BeSe2Ta2 (P-3m1); r2SCAN, from the Fermi surface; ⟨ħω_p⟩: 2.72 eV
AuRb3Sn4 (Pmmn); DFT-r2SCAN; ρ_calc: 4.85 g/cc; E_hull (compound itself excluded from the hull): -46 meV/atom; cohesive energy Ec: 2.73 eV atom⁻¹
As2SSn (Pmn2_1), gap: HSE06, wavelength: 589, thickness: 500; an independent-particle absorption spectrum (r2SCAN+rVV10, shifted to HSE06's gap); calculated energy of the absorption threshold above the fundamental gap: 0.21 eV; difference in optical absorption threshold between polarizations: 0.22 eV; linear absorption coefficient at a wavelength of 589 nm: 18.12 per μm; maximum theoretical power conversion efficiency (PCE) of a solar absorber layer 500 nm thick: 23.7 %; real part of the complex refractive index at 589 nm: 4.42; optical anisotropy Δn (589 nm): 0.776
NbP (P-6m2); DFT-PBEsol; V/N: 15.6 Å³ per atom